[r2SCAN+rVV10] cubic NiAl(110) on trigonal La2O3(01-11): closest atomic contact across the interface = 1.85 Å, interface dipole Δ = 2.27 eV
[r2SCAN+rVV10] Pnma ZrPtGe(001) on Ibam Ba2ZnSb2(110): closest atomic contact across the interface = 2.68 Å, interface dipole Δ = 2.48 eV
[r2SCAN+rVV10] cubic TaIr3(100) on tetragonal SnO(001): closest atomic contact across the interface = 2.48 Å, interface dipole Δ = 1.44 eV
[r2SCAN+rVV10] Cmcm ZrSi2(010) on Pnma SrZrO3(010): closest atomic contact across the interface = 2.20 Å
[r2SCAN+rVV10] hexagonal Mo2GaC(0001) on orthorhombic Zn2SnO4(101) [spinel (111)]: closest atomic contact across the interface = 2.20 Å, interface dipole Δ = 0.61 eV
[r2SCAN+rVV10] cubic CoAl(110) on cubic ZnS(100), fit 2: closest atomic contact across the interface = 2.10 Å, interface dipole Δ = -1.66 eV
[r2SCAN+rVV10] face-centered cubic Pd(111) on rhombohedral Sr3P2O8(0001): closest atomic contact across the interface = 2.78 Å, interface dipole Δ = 2.36 eV
[r2SCAN+rVV10] B2 TmTl(110) on C-type Dy2O3(110): closest atomic contact across the interface = 2.13 Å, interface dipole Δ = 2.92 eV
[r2SCAN+rVV10] face-centered cubic Pd(111) on monoclinic SrBi2O4(100): closest atomic contact across the interface = 2.29 Å, interface dipole Δ = 1.73 eV
[r2SCAN+rVV10] orthorhombic IrSi(010) on rhombohedral Sb2Te3(0001): closest atomic contact across the interface = 2.60 Å, interface dipole Δ = 0.597 eV
[r2SCAN+rVV10] cubic InP(100) on tetragonal SnO(001): closest atomic contact across the interface = 2.40 Å
[r2SCAN+rVV10] NaCl-type NdSb(100) on tetragonal BaHI(001): closest atomic contact across the interface = 3.22 Å, interface dipole Δ = -0.10 eV
[r2SCAN+rVV10] orthorhombic Cr3C2(001) on cubic CaO(100): closest atomic contact across the interface = 1.89 Å, interface dipole Δ = 3.53 eV
[r2SCAN+rVV10] Cmc21 Ca3Ti2O7(100) on P-4m2 AlGaAs2(001) [zincblende (100)]: closest atomic contact across the interface = 1.89 Å
[r2SCAN+rVV10] cubic Laves phase LuIr2(110) on rhombohedral LaAlO3(11-20): closest atomic contact across the interface = 2.15 Å, interface dipole Δ = 0.265 eV
[r2SCAN+rVV10] cubic YZn(110) on orthorhombic SrCaSn(100), fit 3: closest atomic contact across the interface = 3.01 Å, interface dipole Δ = 1.60 eV